Computed values

CuGa2Si3Th2 [No. 156] | r²SCAN | unit cell volume 164.3 Å³ | number of formula units Z 1
Al4CuPt [No. 97] | GGA-PBEsol | unit-cell volume (12 atoms) 183.9 Å³
NbPt6V3Te3Se9S8 [P3] | r²SCAN | unit cell volume (Z = 1) 693.0 Å³
Ga2GeSb2Si [No. 156] | r²SCAN+rVV10 | unit cell volume 156.2 Å³ | number of formula units Z 1
AuHfSn [No. 216] | GGA-PBEsol | unit cell volume 265.6 Å³ | number of formula units Z 4
N6OZr8 [No. 225] | r²SCAN | volume of the conventional unit cell 770.4 Å³ | number of atoms in the cell 60 | volume per atom 12.84 Å³
ordered Hg0.5Zn0.5Se [No. 156] | GGA-PBE | unit cell volume 540.0 Å³ | number of atoms in the cell 20 | volume per atom 27.00 Å³
InLaRh [No. 12] | r²SCAN | unit cell volume 288.8 Å³ | number of formula units Z 4 | volume per atom 24.07 Å³
rutile F2Mg | PBE+D3 | volume of the unit cell (6 atoms) 66.98 Å³
AgRhSn4 [No. 140] | r²SCAN | unit cell volume (24 atoms) 521.3 Å³ | volume per atom 21.72 Å³
Sc5CoCu4 [P4/mmm] | r²SCAN | volume of the unit cell (10 atoms) 166.9 Å³
CdCu4Zr [No. 216] | MACE-MPA-0 (machine-learned potential) | unit cell volume (24 atoms) 351.9 Å³